First-principles data

Formula  Symmetry  Functional  Result
BaMg₂In₃  P6₃/mmc  r²SCAN  energy above hull 120 meV/atom; cohesive energy 2.41 eV/atom; states at Fermi level 0.54 per eV per atom; unenhanced Sommerfeld coefficient 7.56 mJ/(mol K²); density 5.02 g/cm³
Mg₅Ga₄Ge  P4/mmm  r²SCAN  energy above hull 111 meV/atom; cohesive energy 2.49 eV/atom; states at Fermi level 0.32 per eV per atom; unenhanced Sommerfeld coefficient 7.4 mJ/(mol K²); density 4.24 g/cm³
Mg4Ga2Sn3  P-1  r²SCAN  energy above hull 116 meV/atom; cohesive energy 2.54 eV/atom; states at Fermi level 0.34 per eV per atom; unenhanced Sommerfeld coefficient 7.11 mJ/(mol K²); density 4.83 g/cm³; formation energy with spin-orbit coupling -0.066 eV/atom
Ag₄Zn₁₅Al  P4/mmm  r²SCAN  energy above hull 50 meV/atom; cohesive energy 1.84 eV/atom; states at Fermi level 0.29 per eV per atom; unenhanced Sommerfeld coefficient 13.6 mJ/(mol K²); density 8.06 g/cm³